Calculations on BaGa₂B₂O₇ (Cmcm, no. 63) with HSE06 yield a total magnetic moment of 0.00 μB per formula unit.